Simulation summary

At the r2SCAN+U level, CsLuFeO₃ [Cmcm, no. 63] shows a convex hull distance ΔE_hull of 180 meV atom⁻¹ and a mass per unit volume of 6.41 g cm⁻³. According to DFT-r2SCAN, TiMnRuSn [I4̄m2, no. 119] has a convex hull distance ΔE_hull of 78 meV atom⁻¹, a cohesive energy Ec of 4.73 eV atom⁻¹, a mass per unit volume of 8.47 g cm⁻³ and a heat of formation with spin-orbit effects included of -0.365 eV atom⁻¹. At the DFT-r2SCAN level, CaPtZn₁₁ [C2/m, no. 12] shows an elastic constant C11 of 131 GPa, an elastic constant C12 of 64.4 GPa, an elastic constant C13 of 74.3 GPa, an elastic constant C22 of 137 GPa, an elastic constant C23 of 76.1 GPa and an elastic constant C33 of 134 GPa. At the DFT-r2SCAN level, Zn₄MnOS₄ [Cm, no. 8] (at 300 K) shows a percentage ratio of third-order to harmonic forces under classical thermal sampling of 21, a four-phonon scattering as a percentage of all scattering of heat-carrying phonons of 12 and a wave-like tunneling share of κL in percent of 2. At the r2SCAN shifted to the HSE06 gap+SOC level, RbBaHgBi [F4̄3m, no. 216] shows a direct absorption coefficient at 589 nm of 68 per μm and an ideal solar conversion efficiency of a 0.5 micron thick PV cell without phonon-assisted absorption of 22.1 %. According to r2SCAN+U, CeU₂O₇ [C2/m, no. 12] has an electron effective mass along [010] of 6.1 m_0 and an electron effective mass along a of 9.3 m_0. At the DFT-r2SCAN level, Zr₂Ni₉Al [P4/mmm, no. 123] shows a lightness in the CIE L*a*b* color space of 82, a CIELAB a* of 3, a CIE b* of 1 and a CIELAB chroma of 3. At the DFT-PBEsol level, Rh₇Zn₅B₃ [Pmma, no. 51] shows a temperature coefficient of resistance (TCR) at 300 K of 0.38 % per K, a specific electrical resistance at 77 K of 2.2 uOhm cm, a ρ_wire (8 nm, 300 K, best of three axes) of 15 uOhm cm, a current-weighted average electron MFP ⟨ℓ⟩ at 300 K of 12 nm, a Drude relaxation time at 300 K of 22 fs and a Wiedemann–Franz electronic thermal conductivity at 300 K of 48 W/(m·K). According to DFT-r2SCAN, FePd₂Pt₂ [I4/mmm, no. 139] has an interband imaginary permittivity ε″ at 0.5 eV of 106, an interband imaginary permittivity ε″ at 0.75 eV of 78, an interband imaginary permittivity ε″ at 1 eV of 51, an interband imaginary permittivity ε″ at 1.25 eV of 44, an interband imaginary permittivity ε″ at 1.5 eV of 37 and an interband imaginary permittivity ε″ at 2 eV of 22. According to DFT-r2SCAN, La4Rh3Cu [Pmm2] has an elastic constant C11 of 104 GPa, an elastic constant C12 of 63.3 GPa, an elastic constant C13 of 53.0 GPa, an elastic constant C22 of 83.9 GPa, an elastic constant C23 of 68.7 GPa and an elastic constant C33 of 79.6 GPa. According to DFT-HSE06, the BaSrTiSe₄ (101̄) surface [P2₁/m, no. 11] (top layer Sr, then Se, from the bulk band edges) has a surface electron affinity (EA) of 2.4 eV. According to DFT-r2SCAN, YGa₂AlN₄ [Pmm2, no. 25] has a lowest q = 0 optical phonon frequency ν_opt (minus sign if imaginary) of 123.1 cm-1, a ⟨ε∞⟩ of 5.815 and a polarization-averaged long-wavelength refractive index of 2.412. At the DFT-r2SCAN level, La₂RhGa₅ [Cmcm, no. 63] shows an interband imaginary permittivity ε″ at 3 eV of 18 and an interband imaginary permittivity ε″ at 5 eV of 7.4. According to r2SCAN+rVV10, Hf₃AlN(001) (Cmcm)/AlGaN₂(100) (Pmc2₁) [wurtzite (11-20)] (remark: this method failed a lab check: work of separation) has a work of separation per unit area of 2.61 J m-2. At the DFT-r2SCAN level, a neutral zinc vacancy (V_{Zn}) (5-fold site) in Ca₂Zn₃Ga₄Si [P4̄m2, no. 115] (30-atom cell, from the pure elements) shows a formation energy E_f of 0.9 eV. According to DFT-r2SCAN, Nb5Ge3 [I4/mcm] has a formation enthalpy of -0.5 eV atom⁻¹. According to DFT-HSE06, the Si₃C (001) surface [Cmcm, no. 63] (5.0 Å film) (remark: doubtful: it includes the strain energy of another functional's geometry) has a surface formation energy of 1.7 J m-2. At the DFT-r2SCAN level, BaTl₃ [Cmcm, no. 63] shows an atomic volume of 33 Å³ per atom. At the DFT-r2SCAN level, TbOs₂Si₂ [I4/mmm, no. 139] shows a DOS at EF with SOC of 0.51 per eV per atom. At the DFT-PBEsol level, CsRb₃TeHI [Imm2, no. 44] (+1.5% shear strain between [100] and [010]) shows a lowest q = 0 optical phonon frequency ν_opt (minus sign if imaginary) of 30.48 cm-1, a ⟨ε∞⟩ of 3.574 and a polarization-averaged long-wavelength refractive index of 1.891. At the DFT (LDA) level, the (10-10) surface of FeCo5 [P-62m] (3.7 Å film) (remark: doubtful: it includes the strain energy of another functional's geometry) shows a surface formation energy of 3.6 J m-2. According to DFT-r2SCAN, Mo5NiIr4 [P4/mmm] has a net spin moment of 0.1 μB/atom. At the DFT-r2SCAN level, CeU₄CN₄ [R3̄m, no. 166] shows an EFG Vzz (C) of -0.56 ×10²¹ V/m² and an asymmetry parameter of the electric field gradient at C of 0.00. According to DFT-HSE06, the BaSb₂B₄O₁₂ (001) surface [C2/c, no. 15] (top layer a half layer of Sb, then O, from the bulk band edges) has a surface ionization potential of 8.1 eV.